## Cs2KRhI6 (Fm-3m)
r²SCAN + spin-orbit coupling results
VB spin splitting: 0.00 meV
spin-splitting coefficient α_VB: 0.00 eV Å
spin splitting Δ_CB: 0.00 meV
k-linear conduction-band spin-splitting coefficient: 0.00 eV Å

## C16H22N2O4S (P1)
r²SCAN + spin-orbit coupling results
VB spin splitting: 0.00 meV
spin splitting Δ_CB: 0.00 meV

## cubic LaCu4In (F-43m)
r²SCAN + spin-orbit coupling results
VB spin splitting: 36 meV
spin splitting Δ_CB: 0.00 meV

## trigonal CsBiGeCl6 (P312)
r²SCAN + spin-orbit coupling results
VB spin splitting: 4 meV
spin splitting Δ_CB: 43 meV
k-linear conduction-band spin-splitting coefficient: 0.29 eV Å

## K2ScGaBr6 (R-3)
r²SCAN + spin-orbit coupling results
VB spin splitting: 0.00 meV
spin-splitting coefficient α_VB: 0.00 eV Å
spin splitting Δ_CB: 0.00 meV
k-linear conduction-band spin-splitting coefficient: 0.00 eV Å

## KCu4AsS4 (P21)
r²SCAN + spin-orbit coupling results
VB spin splitting: 41 meV
spin-splitting coefficient α_VB: 0.36 eV Å
spin splitting Δ_CB: 0.00 meV
k-linear conduction-band spin-splitting coefficient: 0.07 eV Å

## monoclinic BaZrGe2O7 (C2)
r²SCAN + spin-orbit coupling results
VB spin splitting: 0.00 meV
spin splitting Δ_CB: 0.00 meV

## orthorhombic C4H6BF4LiO2 (P212121)
r²SCAN + spin-orbit coupling results
VB spin splitting: 1 meV
spin splitting Δ_CB: 1 meV

## triclinic Re2P5 (P-1)
r²SCAN + spin-orbit coupling results
VB spin splitting: 0.00 meV
spin-splitting coefficient α_VB: 0.00 eV Å
spin splitting Δ_CB: 0.00 meV
k-linear conduction-band spin-splitting coefficient: 0.00 eV Å

## K2BaCd2Te4 (C2/m)
r²SCAN + spin-orbit coupling results
VB spin splitting: 0.00 meV
spin-splitting coefficient α_VB: 0.00 eV Å
spin splitting Δ_CB: 0.00 meV
k-linear conduction-band spin-splitting coefficient: 0.00 eV Å

## trigonal K2IrCuH6 (P-3m1)
r²SCAN + spin-orbit coupling results
VB spin splitting: 0.00 meV
spin-splitting coefficient α_VB: 0.00 eV Å
spin splitting Δ_CB: 0.00 meV
k-linear conduction-band spin-splitting coefficient: 0.00 eV Å

## orthorhombic Cs2NaAlP2 (Ibam)
r²SCAN + spin-orbit coupling results
VB spin splitting: 0.00 meV
spin-splitting coefficient α_VB: 0.00 eV Å
spin splitting Δ_CB: 0.00 meV
k-linear conduction-band spin-splitting coefficient: 0.00 eV Å